First-principles data

r2SCAN gives rhombohedral MoTiN2 (R3m) a conventional cell volume (hexagonal axes) of 144.1 Å³ and a number of formula units Z of 3.